HgIn4As4Se [R3m, #160], As vacancy (V(As)), Wyckoff 3a (0, 0, 0.05), at the chemical potential limit that most favors the defect by r2SCAN+rVV10 with HSE06 band edges (remark: further charges may be stable) => formation energy with Fermi level at valence band top (charge +3) 1.74 eV, formation energy with Fermi level at valence band top (charge +1) 1.50 eV, formation energy with Fermi level at valence band top (charge 0) 1.80 eV
Ag2BiS3 [P-1, #2] by DFT-r2SCAN => states at the Fermi level 0.41 per eV per atom
FeCuZn [I4mm, #107] by DFT-r2SCAN => wavelength (dip in reflectance) 410 nm, reflectance (dip in reflectance) 42 %
ScAl7N8 [Cm, #8], (023) surface plane by r2SCAN+rVV10 => surface energy 2.39 J/m²